First-principles data

film of MAX-phase V2GaC(0001) on MAX-phase Ti2GaN(0001) | r²SCAN+rVV10 | work of interfacial separation 5.48 J m-2 | shortest interatomic distance across the interface 2.75 angstrom | contact potential -0.577 eV
film of rhombohedral Bi2GeTe4(0001) on orthorhombic SrV2O6(100) | r²SCAN+rVV10 | work of interfacial separation 0.17 J m-2 | shortest interatomic distance across the interface 2.89 angstrom | interfacial dipole shift -1.47 eV
P2/c ZnWO4(010) on P42/mnm ZnF2(100) | r²SCAN+rVV10 | work of interfacial separation 0.44 J m-2 | shortest interatomic distance across the interface 2.11 angstrom | interfacial dipole shift -0.57 eV
film of hexagonal NaO(10-10) on monoclinic InNbO4(110), coincidence cell 2 | r²SCAN+rVV10 | work of interfacial separation 1.58 J m-2 | shortest interatomic distance across the interface 2.11 angstrom | interfacial dipole shift -0.992 eV
film of bcc Cs(110) on foordite SnNb2O6(100) | r²SCAN+rVV10 (remark: this method failed a lab check: work of separation) | work of interfacial separation 0.902 J m-2
film of hexagonal TaSi2(0001) on fluorite-type DyH2(111) | r²SCAN+rVV10 | work of interfacial separation 2.52 J m-2 | shortest interatomic distance across the interface 1.93 angstrom | contact potential 1.40 eV
film of orthorhombic Sb2Se3(100) on tetragonal Pb2ZrTiO6(110) [perovskite (100)] | r²SCAN+rVV10 | work of interfacial separation 0.39 J m-2 | shortest interatomic distance across the interface 2.73 angstrom | interfacial dipole shift -0.18 eV
film of antiperovskite Sr3BiN(100) on orthorhombic antiperovskite Ba3GeO(010), coincidence cell 2 | r²SCAN+rVV10 | work of interfacial separation 1.72 J m-2 | shortest interatomic distance across the interface 2.55 angstrom | interfacial dipole shift -0.0165 eV
TaC(001)/CuZn(110) interface | r²SCAN+rVV10 | work of separation (WoS) 1.94 J m-2 | interfacial work of adhesion (bounded above by 2γ of the metal) 1.94 J m-2 | angle of contact 78 ° | interlayer distance at the interface 2.30 angstrom
PbO(001)/Ag(001) interface | r²SCAN+rVV10 (remark: this method failed a lab check: a work of adhesion's change between two substrates) | work of separation (WoS) 0.62 J m-2 | interfacial work of adhesion (bounded above by 2γ of the metal) 0.62 J m-2 | angle of contact 121 °
Cmcm Pd3S(001) on P63/mcm Ti5Si3(10-11) | r²SCAN+rVV10 | work of interfacial separation 4.21 J m-2 | shortest interatomic distance across the interface 2.31 angstrom | contact potential 1.55 eV
Ag(001) on Si-ended La2SiO5(010) (X1 oxyorthosilicate structure) | r²SCAN+rVV10 (remark: this method failed a lab check: a work of adhesion's change between two substrates) | work of separation (WoS) 0.69 J m-2 | interfacial work of adhesion (bounded above by 2γ of the metal) 0.69 J m-2 | angle of contact 118 °
film of TiO2(101) (P4_2/mnm) on antifluorite Be2C(111) | r²SCAN+rVV10 | work of interfacial separation 1.48 J m-2 | shortest interatomic distance across the interface 1.61 angstrom | interfacial dipole shift 1.03 eV
film of tetragonal PbTiO3(210) on orthorhombic MoO3(100) | r²SCAN+rVV10 | work of interfacial separation 0.555 J m-2 | shortest interatomic distance across the interface 2.07 angstrom | interfacial dipole shift -0.661 eV
film of zinc-blende ZnTe(110) on cubic InAs(110) | r²SCAN+rVV10 | work of separation (WoS) 1.11 J m-2 | shortest interatomic distance across the interface 2.42 angstrom | potential step due to the interface dipole 0.09 eV
Pm-3m BaZrO3(110) on I-42d ZnSnAs2(101), fit 3 | r²SCAN+rVV10 | work of interfacial separation 0.747 J m-2 | shortest interatomic distance across the interface 1.94 angstrom | interfacial dipole shift -0.843 eV